Computed values

InGa₃P₂Bi₂ (#38) was studied in DFT-r2SCAN, where its unit cell volume (16 atoms) equals 433.9 Å³.

Zr₂Mo₃Co (#166) was studied in DFT-r2SCAN, where its unit cell volume (hexagonal axes) equals 310.0 Å³ and its number of atoms in the cell equals 18.

Zr₄NbC₄ (#87) was studied in DFT-PBEsol, where its conventional cell volume equals 247.0 Å³ and its number of formula units Z equals 2.

Within rVV10, Na2RuBr6 (R-3) is found to have a cell volume V (hexagonal axes) of 742.8 Å³, a number of atoms in the cell of 27 and a volume per atom of 27.51 Å³.

Within DFT-r2SCAN, Ac₂SbN (#11) is found to have a unit cell volume (8 atoms) of 242.3 Å³ and a volume per atom of 30.29 Å³.

PdPtTe₂ (#47) was studied in DFT-PBE, where its unit cell volume (4 atoms) equals 112.8 Å³ and its volume per atom equals 28.21 Å³.

FeCu₃Co₄Mn₄Ni₄ (#107) was studied in DFT-PBE, where its volume of the unit cell equals 370.2 Å³ and its number of formula units Z equals 2.

Within PET-OMAD-S (machine-learned potential), B2 TiRu (Pm-3m) is found to have a unit cell volume (2 atoms) of 28.21 Å³.

Within DFT-HSE06, NaAsTe2 (C2/c) is found to have a unit cell volume (16 atoms) of 508.6 Å³.

Within PBE+D3, luzonite-type InGa₃N₄ is found to have a volume of the conventional unit cell of 101.9 Å³ and a number of formula units Z of 1.

Co₂AgSn₄ (#166) was studied in r2SCAN+rVV10, where its unit cell volume (hexagonal axes) equals 404.5 Å³ and its number of formula units Z equals 3.

Within DFT-PBEsol, PbMgSeTe (#156) is found to have a volume of the unit cell (4 atoms) of 137.0 Å³.

Within DFT-r2SCAN, Mg₃AsN (#194) is found to have a cell volume V (Z = 6) of 455.7 Å³.

Within optB88-vdW, Sr₂SbBr (#166) is found to have a unit cell volume (hexagonal axes) of 440.7 Å³ and a number of atoms in the cell of 12.

K₄Nb₄V₂O₁₇ (#156) was studied in DFT-r2SCAN, where its unit-cell volume (Z = 1) equals 393.1 Å³.

Within MACE-MPA-0 (machine-learned potential), yttrium orthosilicate (#63) is found to have a unit cell volume (32 atoms) of 438.5 Å³.

TiMo3S6Te2 (P3m1) was studied in r2SCAN+D3(BJ), where its unit cell volume equals 239.2 Å³ and its number of formula units Z equals 1.

Zn₂AgGa (#123) was studied in PET-OMat-S (machine-learned potential), where its unit-cell volume (Z = 1) equals 66.19 Å³.

Ti₄N₃Cl₂ (#164) was studied in vdW-DF3-opt2, where its unit cell volume equals 110.9 Å³, its number of atoms in the cell equals 9 and its volume per atom equals 12.32 Å³.

LaAu₃Al₇ (#167) was studied in DFT-r2SCAN, where its unit-cell volume (hexagonal axes, Z = 6) equals 1221 Å³.

sodium silicide (#15) was studied in DFT-r2SCAN, where its unit-cell volume equals 757.8 Å³, its number of atoms in the cell equals 32 and its volume per atom equals 23.68 Å³.

Within PET-OMat-S (machine-learned potential), hcp Li (P63/mmc) is found to have a volume of the unit cell (2 atoms) of 40.22 Å³.

BaIrSi (#129) was studied in DFT-PBE, where its unit cell volume (Z = 2) equals 170.4 Å³.

Ni₃Sn₃Sb (#8) was studied in DFT-PBE, where its volume of the unit cell (Z = 2) equals 258.4 Å³ and its volume per atom equals 18.45 Å³.

Pd₃MgCu₂ (#164) was studied in EAM (force field) (remark: doubtful: it relaxed to a cell whose proportions differ from the given one's by over 8%), where its unit cell volume (Z = 1) equals 89.68 Å³.

Within DFT-r2SCAN, CuSiP₂ (#122) is found to have a unit cell volume (16 atoms) of 283.7 Å³.

Ga₂Si₂O₇ (#12) was studied in DFT-r2SCAN, where its volume of the unit cell equals 229.1 Å³, its number of formula units Z equals 2 and its volume per atom equals 10.41 Å³.

Within MACE-MPA-0 (machine-learned potential), Ba₂HgGa₂O₆ (#166) is found to have a cell volume (hexagonal axes) of 593.6 Å³ and a number of formula units Z of 3.

SbAlNP (#156) was studied in DFT-PBEsol, where its volume of the conventional unit cell equals 149.5 Å³ and its number of formula units Z equals 2.

Within DFT-PBEsol, HgBr₃ (#5) is found to have a unit-cell volume of 572.3 Å³ and a number of atoms in the cell of 16.

GeSi₄ (#166) was studied in DFT-PBE, where its volume of the unit cell (hexagonal axes) equals 630.1 Å³, its number of formula units Z equals 6 and its volume per atom equals 21.00 Å³.

Within r2SCAN+U, Ba₄Ni₃O₉ (#187) is found to have a conventional cell volume of 230.7 Å³ and a number of formula units Z of 1.